Calculated properties

Within DFT-r2SCAN, orthorhombic LuPdGa<sub>2</sub> in Cmcm, #63 is found to have an E_above_hull of 0.0 meV per atom, an atomization energy per atom of 4.34 eV per atom, a N(E<sub>F</sub>) of 0.34 per eV per atom, a Sommerfeld constant without mass enhancement of 3.20 mJ/(mol K²) and a density ρ of 9.91 g/cm^3.
Within PBEsol+DMFT, Mn2Mo2Fe in P4/n (2 + 2 superlattice) is found to have a linear specific heat coefficient γ of 93.50 mJ/(mol K²).
Within r²SCAN+rVV10, HgIn4Te3 in P2/c is found to have a constant-volume heat capacity at 50 K of 134.4 J/(mol K), a constant-volume heat capacity at 100 K of 179.2 J/(mol K), a constant-volume heat capacity at 200 K of 194.4 J/(mol K), a constant-volume heat capacity at 298 K of 196.8 J/(mol K), a constant-volume heat capacity at 600 K of 199.2 J/(mol K) and a constant-volume heat capacity at 1000 K of 199.2 J/(mol K).
Within DFT-r2SCAN, tetragonal Rb<sub>2</sub>PaO<sub>4</sub> in I4/mmm, #139 is found to have an E_above_hull of 72 meV per atom, an atomization energy per atom of 5.41 eV per atom, a N(E<sub>F</sub>) of 0.23 per eV per atom, a Sommerfeld constant without mass enhancement of 3.78 mJ/(mol K²), a density ρ of 5.62 g/cm^3 and a formation enthalpy with spin-orbit coupling of -2.704 eV per atom.
orthorhombic Mg<sub>2</sub>Ag<sub>3</sub>Zn<sub>3</sub> in Pmmm, #47 was studied in DFT-r2SCAN, where its E_above_hull equals 49 meV per atom, its atomization energy per atom equals 2.15 eV per atom, its N(E<sub>F</sub>) equals 0.24 per eV per atom, its Sommerfeld constant without mass enhancement equals 4.56 mJ/(mol K²) and its density ρ equals 7.20 g/cm^3.
FeAl2O4 in I41/amd was studied in r²SCAN+U, where its constant-volume heat capacity at 50 K equals 7.7 J/(mol K), its constant-volume heat capacity at 100 K equals 31.5 J/(mol K), its constant-volume heat capacity at 200 K equals 85.4 J/(mol K), its constant-volume heat capacity at 298 K equals 119.7 J/(mol K), its constant-volume heat capacity at 600 K equals 157.5 J/(mol K) and its constant-volume heat capacity at 1000 K equals 168.0 J/(mol K). In the lab, FeAl2O4 (Fd-3m) shows a heat capacity of 123 J/(mol K) (powder, 298 K, adiabatic calorimetry).
a-Si<sub>0.57</sub>Sr<sub>0.24</sub>Al<sub>0.19</sub>O<sub>1.665</sub> was studied in r²SCAN+rVV10 (remark: a learned potential made the glass), where its vibrational entropy at 300 K equals 2.03 k_B per atom and its phonon zero-point energy equals 91.6 meV per atom.
PtAgBi in F-43m was studied in DFT-r2SCAN, where its E_above_hull equals 85 meV per atom, its atomization energy per atom equals 3.71 eV per atom, its N(E<sub>F</sub>) equals 0.39 per eV per atom, its Sommerfeld constant without mass enhancement equals 2.79 mJ/(mol K²), its density ρ equals 12.54 g/cm^3 and its formation enthalpy with spin-orbit coupling equals -0.005 eV per atom.
Within r²SCAN+rVV10, orthorhombic Hg<sub>2</sub>CdS<sub>3</sub> in Cmc2<sub>1</sub>, #36 is found to have a lattice vibrational entropy at 50 K of 64.8 J/(mol K), a lattice vibrational entropy at 100 K of 118.8 J/(mol K), a lattice vibrational entropy at 200 K of 198.6 J/(mol K), a lattice vibrational entropy at 298 K of 252.6 J/(mol K), a lattice vibrational entropy at 600 K of 354.0 J/(mol K) and a lattice vibrational entropy at 1000 K of 429.6 J/(mol K).
Within DFT-r2SCAN, tetragonal RuIr<sub>4</sub> in I4/m, #87 is found to have an E_above_hull of 8 meV per atom, an atomization energy per atom of 6.99 eV per atom, a N(E<sub>F</sub>) of 0.83 per eV per atom, a Sommerfeld constant without mass enhancement of 9.85 mJ/(mol K²), a density ρ of 20.56 g/cm^3 and a formation enthalpy with spin-orbit coupling of -0.039 eV per atom.
Within PBEsol+DMFT, trigonal Cs<sub>2</sub>MoI<sub>3</sub>Br<sub>3</sub> in P3m1, #156 (periodic 1/1 multilayer) is found to have a linear specific heat coefficient γ of 109.26 mJ/(mol K²).
Within DFT-r2SCAN, orthorhombic RhPd<sub>2</sub>Sn<sub>2</sub> in Cmc2<sub>1</sub>, #36 is found to have an E_above_hull of 45 meV per atom, an atomization energy per atom of 4.50 eV per atom, a N(E<sub>F</sub>) of 0.42 per eV per atom, a Sommerfeld constant without mass enhancement of 5.00 mJ/(mol K²), a density ρ of 10.68 g/cm^3 and a formation enthalpy with spin-orbit coupling of -0.461 eV per atom.